Calculated properties

- Al₂Ga₃N₂P₃ in I-4m2: DFT (PBEsol) cell volume (20 atoms) 319.7 Å³
- AlB2-type VB₂: SG4 conventional cell volume (Z = 1) 23.01 Å³
- Al₆ZnAg₃ in P-3m1: DFT (PBEsol) volume of the unit cell (Z = 1) 161.2 Å³
- MgC₂ in I4/mmm: PET-MAD-S 1.6 (machine-learned potential) cell volume V 74.63 Å³, number of atoms in the cell 6
- SnAlF₅ in C2/m: r2SCAN meta-GGA unit cell volume (28 atoms) 384.4 Å³
- VSnHfS₆ in P312: rev-vdW-DF2 volume of the conventional unit cell (9 atoms) 187.7 Å³
- V₂ZrB₆ in P6/mmm: r2SCAN meta-GGA conventional cell volume (9 atoms) 78.09 Å³
- PbSi₇ in Pm: GFN1-xTB (tight binding) unit cell volume 192.5 Å³, number of atoms in the cell 8
- SnSi₃O₈ in P-4m2: r2SCAN meta-GGA volume of the unit cell 232.4 Å³, number of formula units Z 1, volume per atom 19.36 Å³
- SnTiSc₂O₇ in Cm: rigid-ion Morse (force field) (remark: doubtful: it relaxed to a cell whose proportions differ from the given one's by over 8%) cell volume (Z = 2) 312.7 Å³
- IrV2O6 in Cmmm: r2SCAN meta-GGA cell volume V (Z = 4) 361.8 Å³, volume per atom 10.05 Å³
- chalcopyrite CuTlSe₂: r2SCANh cell volume V (Z = 4) 407.2 Å³
- ordered Mg₀.₂₅Cd₀.₇₅Te in Cm: r2SCAN meta-GGA unit cell volume 558.6 Å³, number of atoms in the cell 16
- NiCoP in P4/nmm: r2SCAN meta-GGA volume of the conventional unit cell (6 atoms) 63.96 Å³
- WRu₂O₆ in I4₁/amd: r2SCAN meta-GGA unit cell volume 517.3 Å³, number of atoms in the cell 36
- Mg₅Cu in P4/mmm: BEEF-vdW conventional cell volume (Z = 1) 123.5 Å³